Calculations on Fd-3m Ge(100) on top of Fd-3m Si(100), fit 2 with r2SCAN+rVV10 yield a smallest atom-to-atom distance between the two slabs of 2.38 Å.

Calculations on Fm-3m Co(100) on top of Fd-3m MgSc2S4(100) with r2SCAN+rVV10 yield a shortest nearest-neighbour distance across the interface of 2.21 Å and a dipole-induced potential shift at the interface of -1.20 eV.

Calculations on Pmmn Cu3Ge(001) on top of C2/c MgGeO3(110) with r2SCAN+rVV10 yield a shortest nearest-neighbour distance across the interface of 2.00 Å and a dipole-induced potential shift at the interface of 0.65 eV.

Calculations on I4/mcm Ta2Si(101) on top of F-43m BAs(110) with r2SCAN+rVV10 yield a shortest nearest-neighbour distance across the interface of 2.11 Å and a dipole-induced potential shift at the interface of -0.937 eV.

Calculations on Fd-3m MgAl2O4(100) on top of Fm-3m RbF(100) with r2SCAN+rVV10 yield a shortest nearest-neighbour distance across the interface of 1.77 Å.

With r2SCAN+rVV10, we obtain for Cmcm TiSi2(001) on top of Cmcm TlI(111) a shortest nearest-neighbour distance across the interface of 2.86 Å and a dipole-induced potential shift at the interface of 0.24 eV.

With r2SCAN+rVV10, we obtain for P63/mmc Ti2AlC(0001) on top of P-3m1 BaMg2P2(10-11) a shortest nearest-neighbour distance across the interface of 2.42 Å and a dipole-induced potential shift at the interface of 2.61 eV.

With r2SCAN+rVV10, we obtain for R-3m HgIn(01-12) on top of Imma MgB7(001) a shortest nearest-neighbour distance across the interface of 2.27 Å and a dipole-induced potential shift at the interface of -0.09 eV.